{"formula": "Y2Ru2Ir3B4", "sg": "Fmmm", "xc": "DFT-r2SCAN", "ΔE_hull [meV per atom]": 0.0, "E_coh [eV atom⁻¹]": 6.85, "electronic DOS g(EF) [per eV per atom]": 0.53, "bare Sommerfeld coefficient [mJ/(mol K²)]": 13.9, "crystal density [g/cm³]": 11, "SOC-corrected formation energy [eV atom⁻¹]": -0.753}
{"formula": "orthorhombic Rb3Li2F6", "sg": "#69", "xc": "DFT-r2SCAN", "ΔE_hull [meV per atom]": 49, "E_coh [eV atom⁻¹]": 3.67, "electronic DOS g(EF) [per eV per atom]": 0.37, "bare Sommerfeld coefficient [mJ/(mol K²)]": 9.7, "crystal density [g/cm³]": 3.59}
{"formula": "monoclinic AgMn5I12", "sg": "#12", "xc": "r2SCAN+U+rVV10", "ΔE_hull [meV per atom]": 14, "electronic DOS g(EF) [per eV per atom]": 0.31, "bare Sommerfeld coefficient [mJ/(mol K²)]": 13.0, "crystal density [g/cm³]": 5.21, "SOC-corrected formation energy [eV atom⁻¹]": -0.708}
{"formula": "orthorhombic CsPtWO6", "sg": "#74", "xc": "DFT-r2SCAN", "ΔE_hull [meV per atom]": 62, "E_coh [eV atom⁻¹]": 5.10, "electronic DOS g(EF) [per eV per atom]": 0.31, "bare Sommerfeld coefficient [mJ/(mol K²)]": 6.57, "crystal density [g/cm³]": 7.52, "SOC-corrected formation energy [eV atom⁻¹]": -1.625}
{"formula": "V2Ru5Ir", "sg": "Amm2", "xc": "DFT-r2SCAN", "ΔE_hull [meV per atom]": 45, "E_coh [eV atom⁻¹]": 6.20, "electronic DOS g(EF) [per eV per atom]": 1.04, "bare Sommerfeld coefficient [mJ/(mol K²)]": 19.52, "crystal density [g/cm³]": 12.28, "SOC-corrected formation energy [eV atom⁻¹]": -0.212}
{"formula": "orthorhombic Ba2NiRhBi4", "sg": "#38", "xc": "r2SCAN+rVV10", "ΔE_hull [meV per atom]": 26, "E_coh [eV atom⁻¹]": 3.80, "electronic DOS g(EF) [per eV per atom]": 0.40, "bare Sommerfeld coefficient [mJ/(mol K²)]": 7.60, "crystal density [g/cm³]": 9.11, "SOC-corrected formation energy [eV atom⁻¹]": -0.603}
{"formula": "monoclinic In2SnTe2", "sg": "#12", "xc": "r2SCAN+rVV10", "ΔE_hull [meV per atom]": 167, "E_coh [eV atom⁻¹]": 2.94, "electronic DOS g(EF) [per eV per atom]": 0.019, "bare Sommerfeld coefficient [mJ/(mol K²)]": 0.20, "crystal density [g/cm³]": 6.09, "SOC-corrected formation energy [eV atom⁻¹]": -0.175}
{"formula": "rhombohedral ScZr2Ir4Zn", "sg": "#166", "xc": "DFT-r2SCAN", "ΔE_hull [meV per atom]": 49, "E_coh [eV atom⁻¹]": 6.53, "electronic DOS g(EF) [per eV per atom]": 0.44, "bare Sommerfeld coefficient [mJ/(mol K²)]": 8.32, "crystal density [g/cm³]": 13.33, "SOC-corrected formation energy [eV atom⁻¹]": -0.839}
{"formula": "triclinic LiNb2Po4OCl10", "sg": "#1", "xc": "r2SCAN+rVV10", "ΔE_hull [meV per atom]": 35, "E_coh [eV atom⁻¹]": 3.62, "electronic DOS g(EF) [per eV per atom]": 0.33, "bare Sommerfeld coefficient [mJ/(mol K²)]": 14.0, "crystal density [g/cm³]": 4.68, "SOC-corrected formation energy [eV atom⁻¹]": -1.360}
{"formula": "hexagonal Mn2Ge", "sg": "#189", "xc": "DFT-r2SCAN", "ΔE_hull [meV per atom]": 4, "E_coh [eV atom⁻¹]": 3.62, "electronic DOS g(EF) [per eV per atom]": 0.44, "bare Sommerfeld coefficient [mJ/(mol K²)]": 3.09, "crystal density [g/cm³]": 7.16}
{"formula": "tetragonal Ba2Mg4Ge3Bi", "sg": "#115", "xc": "DFT-r2SCAN", "ΔE_hull [meV per atom]": 75, "E_coh [eV atom⁻¹]": 3.03, "electronic DOS g(EF) [per eV per atom]": 0.15, "bare Sommerfeld coefficient [mJ/(mol K²)]": 3.6, "crystal density [g/cm³]": 5.03, "SOC-corrected formation energy [eV atom⁻¹]": -0.545}
{"formula": "tetragonal Ti2RhPt", "sg": "#123", "xc": "DFT-r2SCAN", "ΔE_hull [meV per atom]": 19, "E_coh [eV atom⁻¹]": 6.01, "electronic DOS g(EF) [per eV per atom]": 0.72, "bare Sommerfeld coefficient [mJ/(mol K²)]": 6.80, "crystal density [g/cm³]": 10.85, "SOC-corrected formation energy [eV atom⁻¹]": -0.889}
{"formula": "SmOs4B4", "sg": "P42/n", "xc": "DFT-r2SCAN", "remark": "4f levels left out", "ΔE_hull [meV per atom]": 0.0, "electronic DOS g(EF) [per eV per atom]": 0.73, "bare Sommerfeld coefficient [mJ/(mol K²)]": 15.57, "crystal density [g/cm³]": 13.9, "SOC-corrected formation energy [eV atom⁻¹]": -0.429}
{"formula": "triclinic Tb10B2Br15", "sg": "#2", "xc": "r2SCAN+rVV10", "ΔE_hull [meV per atom]": 0.0, "electronic DOS g(EF) [per eV per atom]": 0.30, "bare Sommerfeld coefficient [mJ/(mol K²)]": 18.9, "crystal density [g/cm³]": 6.18}
{"formula": "cubic AgZr2S4", "sg": "#227", "xc": "DFT-r2SCAN", "ΔE_hull [meV per atom]": 49, "E_coh [eV atom⁻¹]": 5.21, "electronic DOS g(EF) [per eV per atom]": 0.51, "bare Sommerfeld coefficient [mJ/(mol K²)]": 8.47, "crystal density [g/cm³]": 4.51}
{"formula": "monoclinic Sc4Mg5Pd2", "sg": "#10", "xc": "DFT-r2SCAN", "ΔE_hull [meV per atom]": 51, "E_coh [eV atom⁻¹]": 3.31, "electronic DOS g(EF) [per eV per atom]": 0.70, "bare Sommerfeld coefficient [mJ/(mol K²)]": 18.1, "crystal density [g/cm³]": 3.51}
{"formula": "La4CSb2", "sg": "I4/mmm", "xc": "r2SCAN+rVV10", "ΔE_hull [meV per atom]": 76, "E_coh [eV atom⁻¹]": 5.25, "electronic DOS g(EF) [per eV per atom]": 0.81, "bare Sommerfeld coefficient [mJ/(mol K²)]": 13.44, "crystal density [g/cm³]": 6.28, "SOC-corrected formation energy [eV atom⁻¹]": -0.931}
{"formula": "tetragonal Sc2Ni3PtSi4", "sg": "#115", "xc": "DFT-r2SCAN", "ΔE_hull [meV per atom]": 5, "E_coh [eV atom⁻¹]": 5.51, "electronic DOS g(EF) [per eV per atom]": 0.37, "bare Sommerfeld coefficient [mJ/(mol K²)]": 8.8, "crystal density [g/cm³]": 6.72, "SOC-corrected formation energy [eV atom⁻¹]": -0.872}
{"formula": "Nb2Pt9Al", "sg": "P4/mmm", "xc": "DFT-r2SCAN", "ΔE_hull [meV per atom]": 56, "E_coh [eV atom⁻¹]": 6.31, "electronic DOS g(EF) [per eV per atom]": 0.63, "bare Sommerfeld coefficient [mJ/(mol K²)]": 17.8, "crystal density [g/cm³]": 17.69, "SOC-corrected formation energy [eV atom⁻¹]": -0.654}
{"formula": "SrCoZnGe2", "sg": "I-4m2", "xc": "DFT-r2SCAN", "ΔE_hull [meV per atom]": 66, "E_coh [eV atom⁻¹]": 3.50, "electronic DOS g(EF) [per eV per atom]": 0.26, "bare Sommerfeld coefficient [mJ/(mol K²)]": 3.10, "crystal density [g/cm³]": 6.26}
{"formula": "tetragonal RuIrZn", "sg": "#107", "xc": "DFT-r2SCAN", "ΔE_hull [meV per atom]": 88, "E_coh [eV atom⁻¹]": 5.05, "electronic DOS g(EF) [per eV per atom]": 0.68, "bare Sommerfeld coefficient [mJ/(mol K²)]": 4.77, "crystal density [g/cm³]": 14.29, "SOC-corrected formation energy [eV atom⁻¹]": -0.090}
{"formula": "monoclinic Ba4SrAu3", "sg": "#9", "xc": "DFT-r2SCAN", "ΔE_hull [meV per atom]": 16, "E_coh [eV atom⁻¹]": 3.14, "electronic DOS g(EF) [per eV per atom]": 0.65, "bare Sommerfeld coefficient [mJ/(mol K²)]": 12.24, "crystal density [g/cm³]": 5.70, "SOC-corrected formation energy [eV atom⁻¹]": -0.612}
{"formula": "YPd2Al", "sg": "R-3m", "xc": "DFT-r2SCAN", "ΔE_hull [meV per atom]": 43, "E_coh [eV atom⁻¹]": 4.90, "electronic DOS g(EF) [per eV per atom]": 0.50, "bare Sommerfeld coefficient [mJ/(mol K²)]": 4.68, "crystal density [g/cm³]": 7.25}
{"formula": "monoclinic Li3Ca2PtO6", "sg": "#12", "xc": "DFT-r2SCAN", "ΔE_hull [meV per atom]": 39, "E_coh [eV atom⁻¹]": 4.67, "electronic DOS g(EF) [per eV per atom]": 0.21, "bare Sommerfeld coefficient [mJ/(mol K²)]": 6.0, "crystal density [g/cm³]": 4.83, "SOC-corrected formation energy [eV atom⁻¹]": -2.052}
{"formula": "monoclinic CaPtAs2", "sg": "#10", "xc": "DFT-r2SCAN", "ΔE_hull [meV per atom]": 77, "E_coh [eV atom⁻¹]": 4.28, "electronic DOS g(EF) [per eV per atom]": 0.10, "bare Sommerfeld coefficient [mJ/(mol K²)]": 0.92, "crystal density [g/cm³]": 7.34, "SOC-corrected formation energy [eV atom⁻¹]": -0.883}
{"formula": "skutterudite-type NiP3", "xc": "DFT-r2SCAN", "ΔE_hull [meV per atom]": 0.0, "E_coh [eV atom⁻¹]": 4.04, "electronic DOS g(EF) [per eV per atom]": 0.48, "bare Sommerfeld coefficient [mJ/(mol K²)]": 4.52, "crystal density [g/cm³]": 4.25, "measured": "density = 4.16 g/cm³ (pycnometry)"}
{"formula": "cubic ScNiRhAl", "sg": "#216", "xc": "DFT-r2SCAN", "ΔE_hull [meV per atom]": 50, "E_coh [eV atom⁻¹]": 5.27, "electronic DOS g(EF) [per eV per atom]": 0.67, "bare Sommerfeld coefficient [mJ/(mol K²)]": 6.32, "crystal density [g/cm³]": 6.79}
{"formula": "Hf2Zr6Co3Au", "sg": "C222", "xc": "DFT-r2SCAN", "ΔE_hull [meV per atom]": 97, "E_coh [eV atom⁻¹]": 5.59, "electronic DOS g(EF) [per eV per atom]": 1.03, "bare Sommerfeld coefficient [mJ/(mol K²)]": 29.0, "crystal density [g/cm³]": 9.27, "SOC-corrected formation energy [eV atom⁻¹]": -0.235}
{"formula": "monoclinic Ti8In2Sb", "sg": "#12", "xc": "DFT-r2SCAN", "ΔE_hull [meV per atom]": 33, "E_coh [eV atom⁻¹]": 4.34, "electronic DOS g(EF) [per eV per atom]": 0.50, "bare Sommerfeld coefficient [mJ/(mol K²)]": 13.0, "crystal density [g/cm³]": 6.06, "SOC-corrected formation energy [eV atom⁻¹]": -0.263}
{"formula": "MnP3", "sg": "Pnma", "xc": "DFT-r2SCAN", "ΔE_hull [meV per atom]": 34, "E_coh [eV atom⁻¹]": 3.69, "electronic DOS g(EF) [per eV per atom]": 0.40, "bare Sommerfeld coefficient [mJ/(mol K²)]": 3.80, "crystal density [g/cm³]": 4.18}
{"formula": "orthorhombic MnFe3", "sg": "#44", "xc": "DFT-r2SCAN", "ΔE_hull [meV per atom]": 157, "E_coh [eV atom⁻¹]": 4.15, "electronic DOS g(EF) [per eV per atom]": 0.62, "bare Sommerfeld coefficient [mJ/(mol K²)]": 5.84, "crystal density [g/cm³]": 7.19}
{"formula": "monoclinic La2IrAg", "sg": "#11", "xc": "DFT-r2SCAN", "ΔE_hull [meV per atom]": 0.0, "E_coh [eV atom⁻¹]": 5.08, "electronic DOS g(EF) [per eV per atom]": 0.66, "bare Sommerfeld coefficient [mJ/(mol K²)]": 6.20, "crystal density [g/cm³]": 8.91, "SOC-corrected formation energy [eV atom⁻¹]": -0.600}